At the r²SCAN level, Zr6C5O (C2/m, No. 12) shows a root mean square electron velocity on the Fermi surface of 0.74 ×10⁶ m/s, a logarithmic moment ω_ln of the Eliashberg function of 40 meV, an Allen–Dynes root-mean-square phonon frequency ω_2 of 50 meV, an EPC constant λ × second moment of the phonon energy ⟨ω²⟩ of 910 meV², a phonon energy at which the cumulative electron-phonon coupling λ(ω) reaches half its total of 44 meV and a ħω_max of 81 meV.

At the r²SCAN level, InPdCa2 (P4/mmm, No. 123) shows a bulk modulus B of 47 GPa.